ZrMo2C (Cmmm, orthorhombic)
functional: PET-OMat-S (machine-learned potential)
atomic volume: 15 Å³/atom

La2AgAl7 (P4mm, tetragonal)
functional: DFT (r2SCAN)
silver electric field gradient (V_zz): -0.80 ×10²¹ V/m²
EFG asymmetry (Ag): 0.00

Sr3TiTa2O9 (C2/m)
functional: r²SCAN+U
density of states at the Fermi level with spin-orbit coupling: 0.14 per eV per atom

CaCu2In2 (C2/m, monoclinic)
functional: DFT (r2SCAN)
stiffness matrix element C11: 81.2 GPa
stiffness matrix element C12: 56.6 GPa
stiffness matrix element C13: 41.8 GPa
stiffness matrix element C22: 67.6 GPa
stiffness matrix element C23: 47.9 GPa
stiffness matrix element C33: 121 GPa

Ni4GaP (Pmc2_1, orthorhombic)
functional: DFT (r2SCAN)
volume-normalized absorption cross section of a small nanosphere in water (400–700 nm): 16 μm²/μm³
volume-normalized absorption cross section of a small nanosphere in water (700–1350 nm): 4.8 μm²/μm³

MgBeSn2As4 (I-4, tetragonal)
functional: r²SCAN+rVV10
hull distance: 23 meV atom⁻¹
cohesive energy (E_coh): 3.41 eV/atom
volumetric mass density: 4.82 g cm⁻³
E_form (SOC): -0.304 eV/atom

T2-MgAl2C2 (P-3m1), interstitial H
functional: r²SCAN with HSE06 band edges
(+/-) defect level above the top of the valence band: 1.82 eV
(+/-) defect level below the bottom of the conduction band: 0.67 eV

CdInSbSe (R3m)
functional: r²SCAN+rVV10
cadmium electric field gradient (V_zz): -4.19 ×10²¹ V/m²
EFG asymmetry (Cd): 0.00
indium electric field gradient (V_zz): 8.42 ×10²¹ V/m²
EFG asymmetry (In): 0.00
In NQCC (absolute value): 157 MHz
highest In NQR frequency: 26.2 MHz

RbNiO6I (P312, trigonal), at 3 GPa
functional: hybrid DFT (HSE06)
computed E_g (direct): 3.301 eV
50th-percentile optical transition energy: 6.748 eV

D022 tantalum trialuminide (I4/mmm, tetragonal), T/K = 300
functional: DFT (r2SCAN)
remark: metallic, and in good metals electrons carry most of the heat; the lattice part leaves out scattering by electrons, so may be too high
electronic part of the thermal conductivity at 300 K derived from the electrical resistivity via the W–F law: 30 W/m·K
κ_lat: 24 W/m·K
monoisotopic lattice thermal conductivity: 24 W/m·K
lattice thermal conductivity at a grain size of 100 nm: 15 W/m·K
lattice heat diffusivity: 10 mm²/s
volumetric heat capacity at constant volume: 2.32 MJ/(m³ K)
heat-capacity-weighted anharmonic linewidth (% of frequency): 0.70
experimental value: thermal conductivity 11.4 W/(m K)

Im-3m Nb(100) on R-3 Y6WO12(01-12)
functional: r²SCAN+rVV10
minimum atom–atom distance between film and substrate: 1.98 Å
interfacial dipole energy: 0.61 eV

Cu3Cr2F17 (P2/c)
functional: r²SCAN+U+rVV10
modulus of rigidity: 28 GPa
elastic modulus: 67 GPa

Cs3Cu2NpBr9 (C2/m, monoclinic)
functional: r²SCAN+rVV10
computed energy gap including spin-orbit interaction: 0.00 eV

Cs2Cu2MgBr6 (C2/m, monoclinic)
functional: r²SCAN+rVV10
minimum Cu–Br interatomic distance: 2.35 Å
minimum Mg–Br interatomic distance: 2.67 Å
minimum Cs–Cu interatomic distance: 3.60 Å

PbBiInCl6 (P-31c, trigonal)
functional: r²SCAN shifted to the HSE06 gap with spin–orbit coupling
long-wavelength refractive index: 2.11
clamped-ion dielectric permittivity ε(∞): 4.46
index of refraction at 589 nm: 2.34
long-wavelength refractive-index anisotropy: 0.028
birefringence at a wavelength of 589 nm: 0.033
direct-transition absorption onset at α = 1 × 10⁴ cm⁻¹: 2.14 eV

Bi2Te2S (P21/m)
functional: r²SCAN with spin–orbit coupling
valence-band spin splitting: 0.00 meV
linear spin-splitting coefficient for holes: 0.00 eV Å
conduction band spin-splitting energy: 0.00 meV
spin-splitting strength α in the conduction band: 0.00 eV Å

N-terminated diamond(111) with a Ta3Au overlayer
functional: DFT (r2SCAN)
interface energy E_int: 5.04 J/m2

β-tin tetraborate, hydrogen interstitial defect
functional: r²SCAN with HSE06 band edges
(+/-) defect level above the top of the valence band: 3.29 eV
(+/-) defect level below the bottom of the conduction band: 1.50 eV

AgCaYF6 (P3, trigonal)
functional: DFT (PBEsol)
lowest zone-center optical phonon frequency (negative if imaginary): 10.67 cm-1
orientationally averaged electronic relative permittivity ε_r,∞: 2.884
direction-averaged n(0): 1.698
birefringence (n_e − n_o): 0.021

Cs2Ge2O3 (R-3m)
functional: DFT (PBEsol)
computed E_g (direct): 0.928 eV

KYCuBr6 (C2, monoclinic)
functional: r²SCAN+rVV10
hull distance: 56 meV atom⁻¹
cohesive energy (E_coh): 3.53 eV/atom
volumetric mass density: 3.81 g cm⁻³

Y2Ir3AlSi4 (P-4m2, tetragonal)
functional: DFT (r2SCAN)
average QTAIM atomic volume of Y: 14.5 Å^3
average QTAIM atomic volume of Ir: 25.7 Å^3
average QTAIM atomic volume of Al: 6.8 Å^3
average QTAIM atomic volume of Si: 13.8 Å^3

PF5 (I4/m)
functional: DFT (r2SCAN)
electronic band gap at the r2SCAN level without SOC: 7.41 eV

amorphous La49Zr30Al21 oxide
functional: r²SCAN+rVV10
remark: a learned potential made the glass
gravimetric density: 5.523 g cm⁻³
Young's modulus E: 102.360 GPa
mean cation coordination number: 6.229
average distance between bonded atoms: 2.285 Å
energy of formation ΔE_f: -3.631 eV/atom